Formula, Symmetry, Functional, S_vib at 50 K [J/(mol K)], S_vib at 100 K [J/(mol K)], S_vib at 200 K [J/(mol K)], S_vib at 298 K [J/(mol K)], S_vib at 600 K [J/(mol K)], S_vib at 1000 K [J/(mol K)], observed
orthorhombic Ba4AgAuO6, No. 63, r²SCAN, 46, 132, 271, 372, 568, 716, -
monoclinic AgInF4, No. 14, r²SCAN, 33.0, 76.2, 145.2, 195.0, 292.8, 367.2, -
rhombohedral Sr3GdRhO6, No. 167, r²SCAN, 16, 68, 174, 258, 432, 569, -
monoclinic cadmium metaphosphate (CdP2O6), No. 15, r²SCAN, 17.1, 50.4, 112.5, 164.7, 282.6, 386.1, -
olivine MgFeSiO4, -, r²SCAN+U, 3.5, 20.3, 66.5, 109.2, 207.9, 291.2, -
antiferroelectric sodium cyanide (NaCN), -, r²SCAN, 7.2, 27.6, 63.3, 87.6, 132.9, 168.0, NaCN (Fm-3m): standard entropy 115.6 J/(mol K) (298 K)
orthorhombic Gd3RuO7, No. 36, r²SCAN, 22, 70, 167, 248, 417, 551, -
HZO (HfZrO4), No. 88, r²SCAN, 9.0, 30.6, 77.4, 118.2, 207.6, 280.2, -
LiFeAs, P4/nmm, r²SCAN, 5.7, 23.1, 58.5, 84.3, 134.1, 171.9, -
orthorhombic LaAsTe, No. 62, r²SCAN+rVV10, 16.5, 48.9, 93.9, 122.7, 174.0, 212.1, -
Li6Pb2O7, P-1, r²SCAN, 21, 70, 186, 291, 518, 702, -
orthorhombic SrSi6, No. 63, r²SCAN, 12.6, 47.6, 119.7, 175.7, 289.1, 375.9, -
6H-Ba3FeIr2O9, -, r²SCAN+U, 32, 108, 252, 366, 602, 786, -
trigonal Bi3TeS2, No. 164, r²SCAN+rVV10, 59.4, 127.8, 218.4, 275.4, 378.0, 454.2, -
KNiAl2(PO4)3·2H2O, C2/c, r²SCAN+U, 28, 92, 235, 365, 670, 943, -
orthorhombic manganese(II) titanate (MnTiO3), No. 63, r²SCAN+U, 7.0, 26.0, 66.5, 100.5, 175.0, 235.5, MnTiO3 (R-3): standard entropy 105.9 J/(mol K) (298 K)